Simulation summary

AgInOS [P3m1, trigonal] | PBEsol | unit cell volume: 76.73 Å³ | number of formula units Z: 1
Os4HgPb [P-6m2, hexagonal] | MACE-MPA-0 (machine-learned potential) | unit cell volume: 100.0 Å³ | number of formula units Z: 1
Li3InAl2S6 [I-4, tetragonal] | PBEsol | unit cell volume: 983.0 Å³ | number of atoms in the cell: 48
NbW2Mo8 [C2/m, monoclinic] | r2SCAN | unit cell volume (Z = 2): 349.1 Å³
Sr11P6O2 [C2, monoclinic] | r2SCAN | unit cell volume (Z = 2): 1071 Å³
CdPtSn2O6 [Cmmm, orthorhombic] | MACE-MPA-0 (machine-learned potential) | unit cell volume: 261.6 Å³ | number of formula units Z: 2
Re2SSe2Te [P3m1] | PBE+D3(BJ) | unit cell volume: 117.3 Å³ | number of formula units Z: 1
TaNbAsP [Imm2, orthorhombic] | PBEsol | unit cell volume: 130.6 Å³ | number of atoms in the cell: 8
Al2VS4 [R-3m] | r²SCAN+rVV10 | unit cell volume (hexagonal axes): 418.5 Å³ | number of formula units Z: 3
Ba4SnGe3O12 [P1] | SevenNet-0+D3(BJ) (machine-learned potential) | unit cell volume: 352.5 Å³ | number of atoms in the cell: 20 | volume per atom: 17.63 Å³
Sc3Hf2Zn3 [Immm, orthorhombic] | r2SCAN | unit cell volume (16 atoms): 312.2 Å³
MoNbAl4 [P2, monoclinic] | PET-MAD-S 1.6 (machine-learned potential) | unit cell volume: 286.3 Å³ | number of atoms in the cell: 18
Li2PdGa [F-43m, cubic] | PBEsol | unit cell volume (16 atoms): 220.1 Å³
K2CaTiS4 [P2/m, monoclinic] | HSE06 | unit cell volume: 188.7 Å³ | number of atoms in the cell: 8
HgZnSSe [P2/m, monoclinic] | PBEsol | unit cell volume: 156.0 Å³ | number of formula units Z: 2
half-Heusler TaRhSn | PBEsol | unit cell volume: 229.6 Å³ | number of formula units Z: 4
CaBe2Ge2 [P4/nmm, tetragonal] | PET-MAD-S 1.6 (machine-learned potential) | unit cell volume: 158.4 Å³ | number of formula units Z: 2
NiPdP [P-62m, hexagonal] | r2SCAN | unit cell volume (9 atoms): 112.2 Å³ | volume per atom: 12.47 Å³
fcc indium metal | r²SCAN+rVV10 | unit cell volume: 102.6 Å³ | number of atoms in the cell: 4 | volume per atom: 25.65 Å³
melilite-type Ba2ZnGe2OS6 | r2SCAN | unit cell volume (Z = 2): 602.4 Å³
ordered Ge0.75Si0.25O2 [Cmmm, orthorhombic] | rigid-ion Morse (force field) | unit cell volume: 219.4 Å³ | number of atoms in the cell: 24
Ni3AlZn2Ga [C2/m, monoclinic] | MACE-MPA-0 (machine-learned potential) | unit cell volume (Z = 2): 188.9 Å³ | volume per atom: 13.50 Å³
MoFe3Te4 [P-43m, cubic] | MACE-MPA-0 (machine-learned potential) | unit cell volume: 203.8 Å³ | number of formula units Z: 1
MgZrZn [I4mm, tetragonal] | r2SCAN | unit cell volume (Z = 2): 116.2 Å³ | volume per atom: 19.36 Å³